Calculated properties

Compound; Space group; Method; Distance to the convex hull [meV atom⁻¹]; Cohesive energy per atom [eV/atom]; DOS(EF) [per eV per atom]; Bare linear specific-heat coefficient γb [mJ/(mol K²)]; Density ρ [g/cc]
Ti5MoFe4; P4/mmm; DFT-r2SCAN; 45; 4.93; 0.45; 10.7; 6.97
tetragonal Zr-Co-Al compound ZrCo2Al5; I4/mmm; DFT-r2SCAN; 14; 4.66; 0.40; 7.44; 4.99